Q: What does MACE-MPA-0 (machine-learned potential) give for PtCu6 intermetallic (space group Fmmm) (remark: without LO-TO splitting)?
A: The top optical phonon is 239 cm-1.

Task: estimate the DFT-r2SCAN result for the potassium lead oxide K2Pb2O3 (space group I2_13).
Answer: electronic permittivity 4.68, ionic permittivity 5.03, refractive index 2.16, birefringence 0.000, reflectance below the gap 0.135 and electronic polarisability 19.8 Å³ per formula unit

Q: What does DFT-PBEsol give for GaAl3Mn4La2C2 (space group I4mm)?
A: The energy of mixing from LaMn2Al2C and LaMn2Ga2C in the P4/mmm structure is -0.106 meV/atom, the Poisson's ratio (Hill average) is 0.205, the longitudinal speed of sound in a polycrystal is 6.607 km/s, the transverse speed of sound in a polycrystal is 4.023 km/s and the elastic Debye temperature is 540.9 K.

Q: What does DFT-r2SCAN give for Ag5AsO6 (space group C2/m)?
A: The interband ε2 (0.5 eV) is 39, the interband ε2 (0.75 eV) is 20, the interband ε2 (1 eV) is 9.6, the interband ε2 (1.25 eV) is 5.9, the interband ε2 (1.5 eV) is 4.1 and the interband ε2 (2 eV) is 2.7.

Task: estimate the r²SCAN with HSE06 band edges result for an YNi3/c-BN(001) stack (remark: this method failed its lab check).
Answer: electron barrier 2.88 eV and hole barrier 2.90 eV

Task: estimate the DFT-r2SCAN result for the nickel aluminum germanide Ni2AlGe (space group P4/mmm).
Answer: calculated band gap 0.00 eV

Q: What does DFT-r2SCAN give for the nickel aluminum silicide Ni2AlSi (space group P6_3/mmc)?
A: The permittivity at 633 nm (ε1) is 3.2 and the permittivity at 633 nm (ε2) is 17.

Task: estimate the Eliashberg theory (on r²SCAN's linear response, with PBEsol's spin-orbit correction) result for YPt2In intermetallic (space group P6_3/mmc).
Answer: Sommerfeld coefficient γ in r2SCAN, with any correction for spin-orbit coupling 8.63 mJ/(mol K²), superconducting temperature by anisotropic Eliashberg theory in r2SCAN, with any correction for spin-orbit coupling 0.6 K, electron-phonon coupling λ 0.47, superconducting temperature by isotropic Eliashberg theory 0.6 K, London penetration depth without defects in r2SCAN, with any correction for spin-orbit coupling 54 nm and coherence length without defects in r2SCAN, with any correction for spin-orbit coupling 829 nm

Q: What does DFT-r2SCAN give for Aurivillius-phase Nb2Bi2SrO9 (space group Cmc2_1) (remark: signs depend on the cell's orientation)?
A: The Pockels coefficient (r33) is 21.8 pm/V, the Pockels coefficient (r23) is 15.9 pm/V, the Pockels coefficient (r42) is 15.5 pm/V, the Pockels coefficient (r51) is 13.0 pm/V and the Pockels coefficient (r13) is 5.26 pm/V.

Task: estimate the rVV10 result for WHfS2Se2 (space group P-3m1).
Answer: calculated band gap 0.00 eV

Task: estimate the r²SCAN+U result for K2FeGeO4 (space group I-4).
Answer: calculated least direct gap 2.25 eV

Task: estimate the DFT-r2SCAN result for TiW4 intermetallic (space group C2/m) (remark: the magnetic order is undecided).
Answer: net moment 0.00 μB/atom

Q: What does DFT-HSE06 give for a defect pair of a Hf monovacancy and a H interstitial defect in hafnon (HfSiO4) (remark: the host may rearrange around v_Hf–H_i(+2); the host may rearrange around v_Hf(+1))?
A: The binding energy (positive if they attract) (v_Hf(+1) + H_i(+1) → v_Hf–H_i(+2)) is 1.54 eV.

Q: What does DFT-r2SCAN give for Ca2Zn4Ga3Al intermetallic (space group P-4m2)?
A: The wavelength (dip in reflectance) is 440 nm and the reflectance (dip in reflectance) is 52 %.

Task: estimate the r²SCAN+rVV10 result for the bismuth scandium selenide BiScSe2 (space group R-3m).
Answer: unscreened plasma energy of free electrons 4.09 eV, least unscreened plasma energy over polarisations 0.72 eV, lowest plasmon 1.37 eV, interband onset 1.22 eV, width of clear window above plasmon 0.00 eV and sunlight absorbed by an opaque piece 53 %

Task: estimate the DFT-PBEsol result for Au2Te2Se (space group C2/m).
Answer: lowest optical phonon at the zone centre (negative if imaginary) 32.61 cm⁻¹

Q: What does r²SCAN shifted to the HSE06 gap give for Ti2OsPdSb2 (space group I-42d)?
A: The calculated onset above band gap is 0.29 eV, the onset of direct absorption at 10 per μm is 1.79 eV, the direct absorption at 589 nm is 51 per μm and the efficiency of an ideal solar cell 0.5 μm thick by direct absorption is 25.2 %.

Q: What does DFT-r2SCAN give for the lanthanum aluminum germanide La3AlGe2 (space group Pnma)?
A: The mean Bader basin volume (La) is 26.8 Å³, the mean Bader basin volume (Al) is 17.3 Å³ and the mean Bader basin volume (Ge) is 34.2 Å³.

Task: estimate the DFT-r2SCAN result for the strontium magnesium silicide SrMgSi (space group P6_3/mmc).
Answer: mean Bader basin volume (Sr) 21.0 Å³, mean Bader basin volume (Mg) 9.3 Å³ and mean Bader basin volume (Si) 50.1 Å³

Task: estimate the DFT-PBEsol result for Cu2GeSe3 (space group Cc).
Answer: lowest optical phonon at the zone centre (negative if imaginary) 48.57 cm⁻¹

Task: estimate the r²SCAN+rVV10 result for the (21-30) surface of Cu3Sb (space group P63/mmc).
Answer: work function 4.66 eV

Q: What does DFT-r2SCAN give for the silver gold germanide AgAu5Ge (space group P4/mmm)?
A: The states at Fermi level with spin-orbit coupling is 0.29 per eV per atom.

Q: What does r²SCAN+rVV10 shifted to the HSE06 gap give for the yttrium scandium telluride YScTe3 (space group P2_1/m)?
A: The refractive index at 589 nm (along b) is 3.49, the refractive index at 589 nm (perpendicular to the ab plane) is 3.46 and the refractive index at 589 nm (along a) is 3.50.

Q: What does DFT-r2SCAN give for Sc2Zr3Al3 intermetallic (space group Pm)?
A: The elastic constant (C46) is 23.1 GPa.

Task: estimate the r²SCAN+U+rVV10 result for NiTcI6 (space group P-31m).
Answer: mean electron mass 1.80 m_e

Task: estimate the HSE06+D3(BJ) result for Pt2SnS2Se4 (space group P3m1) (uniaxially strained by +0.75% along [0001]).
Answer: volume 20.2 Å³/atom

Q: What does HSE06 + spin-orbit coupling give for Sn3GeTe4 (space group R3m)?
A: The undoped conductivity over relaxation time (a, 300 K) is 0.017 ×10¹⁸ per Ω m s, the undoped conductivity over relaxation time (a, 600 K) is 0.30 ×10¹⁸ per Ω m s, the undoped conductivity over relaxation time (a, 900 K) is 1.4 ×10¹⁸ per Ω m s, the undoped conductivity over relaxation time (c, 300 K) is 0.039 ×10¹⁸ per Ω m s, the undoped conductivity over relaxation time (c, 600 K) is 0.56 ×10¹⁸ per Ω m s and the undoped conductivity over relaxation time (c, 900 K) is 1.9 ×10¹⁸ per Ω m s.

Task: estimate the DFT-r2SCAN result for the palladium gold telluride Pd4AuTe (space group Cmmm).
Answer: states at the Fermi level 0.44 per eV per atom

Task: estimate the DFT-r2SCAN result for the hafnium platinum germanide HfPtGe (space group Pnma).
Answer: bulk modulus 190 GPa

Task: estimate the r²SCAN+rVV10 with HSE06 band edges result for a film of cubic Cs2SnCl6(110) on cubic Lu2O3(110).
Answer: valence offset (film less substrate) -1.90 eV and conduction offset (film less substrate) -3.69 eV

Task: estimate the DFT-HSE06 result for a Cu interstitial defect in a-Al28.57Mg14.29O57.14 (remark: this method missed its lab check; a learned potential made the glass; only 2 of 6 sites gave a value).
Answer: standard deviation over sites of the vertical level above valence band (charge +2 to +3) 0.07 eV

Q: What does DFT-r2SCAN give for the rubidium thorium molybdenum oxide Rb2ThMo3O12 (space group C2/c)?
A: The hole mass (along c) is 3.6 m_e and the hole mass (along b) is 24 m_e.